DFT results

compound  symmetry  theory  remark  result
Ga-III  -  DFT-PBEsol  -  unit cell volume 35.33 Å³; number of atoms in the cell 2
Ag5Au2  C2/m, no. 12  PET-OMat-S (machine-learned potential)  -  unit cell volume 250.1 Å³; number of formula units Z 2; volume per atom 17.86 Å³
SrAu4Ga4  I422, no. 97  DFT (r2SCAN)  -  conventional cell volume 381.1 Å³; number of formula units Z 2; volume per atom 21.17 Å³
rhombohedral KNbO3  R3m, no. 160  DFT-PBE  -  volume of the unit cell (hexagonal axes) 201.2 Å³; number of formula units Z 3
MgAg2SiTe3S  P1, no. 1  DFT (r2SCAN)  -  cell volume (8 atoms) 228.1 Å³
Zn3Se2S  Pm, no. 6  DFT-PBEsol  -  cell volume V 255.9 Å³; number of formula units Z 2; volume per atom 21.32 Å³
Sc4As3Se  Pm-3m, no. 221  DFT (r2SCAN)  -  volume of the unit cell 163.4 Å³; number of atoms in the cell 8
Ag7Al3  C2/m, no. 12  EAM (force field)  -  unit-cell volume 336.2 Å³; number of formula units Z 2
Pb2CGe  P6_3mc, no. 186  PET-OMat-S (machine-learned potential)  -  volume of the conventional unit cell 209.1 Å³; number of atoms in the cell 8
Mo2Sn2PtS10  P-3m1, no. 164  r²SCAN+rVV10  -  unit cell volume (15 atoms) 302.0 Å³
Mn4Ir2Co4NiPdGa4  I-42m, no. 121  DFT-PBEsol  -  cell volume 394.1 Å³; number of atoms in the cell 32
orthorhombic ZrMo2O8  -  DFT-PBEsol  -  volume of the unit cell (22 atoms) 396.2 Å³; volume per atom 18.01 Å³
CaCu5-type LaNi5  P6/mmm, no. 191  SevenNet-l3i5 (machine-learned potential)  -  cell volume V 85.45 Å³; number of formula units Z 1
Ta3SBr7  Cm, no. 8  r²SCAN+rVV10  -  cell volume V (22 atoms) 549.6 Å³; volume per atom 24.98 Å³
Ta2WMoN4  Cm, no. 8  DFT-PBEsol  -  volume of the conventional unit cell 196.2 Å³; number of formula units Z 2
K4RhO4  I4/m, no. 87  DFT (r2SCAN)  -  conventional cell volume (18 atoms) 327.1 Å³
WCo4Al  F-43m, no. 216  hybrid DFT (HSE06)  doubtful  unit cell volume (24 atoms) 313.1 Å³
InSeBr  P3m1  HSE06+D3  -  volume of the unit cell 86.72 Å³; number of atoms in the cell 3; volume per atom 28.91 Å³
ScRh2Cu5Zn2  P4/mmm, no. 123  DFT (r2SCAN)  -  unit cell volume 131.2 Å³; number of formula units Z 1
MnIrPt  P4mm, no. 99  DFT (r2SCAN)  -  cell volume V 171.7 Å³; number of formula units Z 4
Zr3Au2In  P4/mmm, no. 123  DFT (r2SCAN)  -  unit-cell volume (Z = 1) 122.1 Å³; volume per atom 20.35 Å³
FeMn4Ge3  P4/mmm  hybrid DFT (HSE06)  doubtful  volume of the unit cell (8 atoms) 131.3 Å³; volume per atom 16.42 Å³
RbPa2P3  P-3m1, no. 164  DFT (r2SCAN)  -  conventional cell volume (6 atoms) 159.6 Å³
Tl2NbV5O16  P2_1/m, no. 11  DFT (r2SCAN)  -  volume of the unit cell (Z = 2) 685.9 Å³